First-principles data

[r2SCAN] FeAl3 in P42/mnm: energy above hull (E_hull) = 19 meV/atom, cohesive energy = 4.07 eV per atom, theoretical density = 3.73 g cm⁻³ [measured: FeAl3 (C2/m): density 3.89 g/cm³]
[r2SCAN] LaPdAs in P63/mmc, (0001) face, half a plane of La termination above PdAs: WF = 2.02 eV
[r2SCAN] Y3Mn2Co4 in I41/amd: maximum atomic magnetic moment μ_max = 3.26 Bohr magnetons, μ_0M_s = 0.77 T, absolute spin polarisation at the Fermi level = 50 %, energetic preference for ferromagnetism over the lowest-lying alternative ordering = 67 meV per magnetic atom
[r2SCAN] Y2Rh5Zn2Sb in P4/mbm: CIELAB lightness L* = 78, a* coordinate in CIELAB color space = 1, b* = 8, C*ab = 8
[r2SCAN] ordered Mg0.5Zn0.5S in P-4m2: conduction-band density-of-states effective mass = 0.24 m₀, effective density of states at the conduction band edge at room temperature = 3e+18 cm⁻³, energy separation to the next conduction band = 0.67 eV, effective mass of a hole (m*h) = 1.1 m₀, mdh* = 3.3 m₀, hole effective density of states (Nv) at room temperature = 1.5e+20 cm⁻³
[r2SCAN] CaPd2Zn9 in I41/amd: calculated band gap Eg = 0.00 eV
[HSE06 + SOC] BaAg2SnTeS3 in P1: S_undoped(900 K) = 47 μV/K
[r2SCAN] CaMnCoP2 in I-4m2: volume dependence of the magnetic moment, ∂ln m/∂ln V = 1.59, bulk modulus of elasticity = 55.6 GPa
[r2SCAN] RuPt3Cu2Al6 in I4mm: formation enthalpy = -0.74 eV per atom
[HSE06] popovite (Cu5O2(AsO4)2): calculated band gap Eg = 3.08 eV
[r2SCAN] rock salt InP, uniaxial [110] strain of +1.6%: DOS near EF (about ±0.2 eV) = 0.510 states/eV per atom, mean Fermi speed = 6.894 10⁵ m/s, elastic strain energy = 1.979 meV/atom, applied uniaxial stress (σ > 0 for tension) = 1.834 GPa
[HSE06] CePm2PN5 in I4/mcm (remark: 4f levels left out): calculated band gap Eg = 1.03 eV